Simulation summary

According to DFT (r2SCAN), MoPt2Al (P4/mmm) has a unit cell volume of 58.88 Å³, a number of formula units Z of 1 and a volume per atom of 14.72 Å³.
According to rev-vdW-DF2, Hf3ZrS2Se6 (P3m1) has a unit cell volume of 290.4 Å³ and a number of formula units Z of 1.
According to DFT (r2SCAN), Cd4Zn4Se7Te (P3m1) has a cell volume V of 423.4 Å³ and a number of formula units Z of 1.
At the vdW-DF-cx level, Cs2AgVS4 (Fddd) shows a volume of the conventional unit cell of 1909 Å³ and a number of atoms in the cell of 64.
At the DFT (PBEsol) level, In7P6Sb (R3m) shows a volume of the conventional unit cell (hexagonal axes) of 1117 Å³, a number of atoms in the cell of 42 and a volume per atom of 26.60 Å³.
According to DFT (PBEsol), WNi3GeSi3 (Pm) has a volume of the conventional unit cell of 103.0 Å³ and a number of formula units Z of 1.
At the DFT (r2SCAN) level, indium phosphate (P6_222) shows a unit cell volume of 327.1 Å³, a number of atoms in the cell of 18 and a volume per atom of 18.17 Å³.
At the DFT (r2SCAN) level, CrAgAl2 (Fm-3m) shows a cell volume (16 atoms) of 250.2 Å³.
According to DFT (r2SCAN), Sn2Si (C2/m) has a unit cell volume of 353.7 Å³, a number of formula units Z of 4 and a volume per atom of 29.47 Å³.
According to DFT (PBEsol), Cd3HgS4 (P3m1) has a unit-cell volume of 399.9 Å³ and a number of formula units Z of 2.
At the DFT (PBEsol) level, shandite Ni3Sn2S2 shows a volume of the unit cell (hexagonal axes) of 331.1 Å³ and a number of formula units Z of 3.
According to SevenNet-l3i5 (machine-learned potential), ZrVN2 (P-3m1) has a conventional cell volume of 43.29 Å³, a number of atoms in the cell of 4 and a volume per atom of 10.82 Å³.
At the SevenNet-l3i5 (machine-learned potential) level, ZrVMo2 (P2/m) shows a cell volume V (Z = 1) of 66.64 Å³.
At the PET-MAD-S 1.6+D3(BJ) (machine-learned potential) level, Mg3ZnGe2Si2N8 (P1) shows a unit cell volume of 175.3 Å³ and a number of formula units Z of 1.
At the SevenNet-l3i5 (machine-learned potential) level, MgSnTe2 (P3m1) shows a unit cell volume of 142.4 Å³, a number of formula units Z of 1 and a volume per atom of 35.59 Å³.
According to DFT (PBEsol), ordered Mg0.25Zn0.5Hg0.25S0.25Te0.75 (Pm) has a cell volume V of 226.8 Å³ and a number of atoms in the cell of 8.
At the TPSS level, SrAgTeI (P4/nmm) shows a cell volume V (8 atoms) of 256.9 Å³.
According to PET-OMat-S (machine-learned potential), titanium monosilicide (Cmmm) has a cell volume of 58.48 Å³, a number of formula units Z of 2 and a volume per atom of 14.62 Å³.
According to r²SCAN+D4, SbSeI (P3m1) has a cell volume V of 99.69 Å³, a number of formula units Z of 1 and a volume per atom of 33.23 Å³.
At the SevenNet-0+D3(BJ) (machine-learned potential) level, LiAu2BiCl6 (R-3) shows a unit cell volume (hexagonal axes, 30 atoms) of 708.1 Å³.
According to r²SCAN+rVV10, ZnRh3 (I4/mmm) has a unit-cell volume of 108.3 Å³, a number of formula units Z of 2 and a volume per atom of 13.54 Å³.
At the r²SCAN+rVV10 level, LiGdSe2 (R-3m) shows a cell volume (hexagonal axes) of 279.6 Å³ and a number of atoms in the cell of 12.
At the DFT (PBEsol) level, discandium carbide (P-3m1) shows a unit cell volume (3 atoms) of 52.77 Å³.
At the DFT (PBEsol) level, ZrPdCuIn (P4_2/mmc) shows a conventional cell volume of 134.0 Å³, a number of formula units Z of 2 and a volume per atom of 16.75 Å³.
According to PET-OMat-S (machine-learned potential), Hf3ZrO8 (I-42m) has a unit-cell volume of 271.8 Å³ and a number of formula units Z of 2.
According to r²SCAN+U, Mn5H2F8 (Pmn2_1) has a unit cell volume (30 atoms) of 376.2 Å³ and a volume per atom of 12.54 Å³.
According to PET-OMat-S (machine-learned potential), ZrSi5N8 (I-4) has a unit cell volume of 300.8 Å³ and a number of formula units Z of 2.
According to DFT (PBEsol), copper(I) perrhenate (Fd-3m) has a cell volume of 631.7 Å³ and a number of formula units Z of 8.
According to SevenNet-l3i5 (machine-learned potential), HgSnCl6 (R-3) has a cell volume (hexagonal axes) of 636.0 Å³ and a number of atoms in the cell of 24.
According to DFT (r2SCAN), Fe2NiBe3 (P6_3/mmc) has a conventional cell volume of 112.2 Å³ and a number of atoms in the cell of 12.
According to DFT (PBEsol), rock-salt RbBr (Fm-3m) has a volume of the unit cell of 321.1 Å³ and a number of formula units Z of 4.
At the DFT (LDA) level, HgSn (Pm-3m) shows a unit cell volume of 47.69 Å³, a number of formula units Z of 1 and a volume per atom of 23.84 Å³.